Computed values

Q: What does LDA give for K2Al2SeS3 in No. 1 (remark: doubtful: it includes the strain energy of another functional's geometry)?
A: The energy of mixing ΔE_mix (reference states: KAlS2 and KAlSe2, both in space group C2) is -2.100 meV/atom.

Task: estimate the r2SCAN result for the (100) surface of Sc2Mo3O12 in Pbcn (ending in O over O and MoO).
Answer: displacement of surface oxygen atoms away from the middle of the slab -0.13 Å